## Cu₂SiTe₃ (#9)
r2SCAN+rVV10 results
hydrostatic piezoelectric strain constant: 0.9 pC/N
largest shear component of the piezoelectric tensor dij: 3.9 pC/N
maximum thickness-shear electromechanical coupling coefficient k²: 0.4 %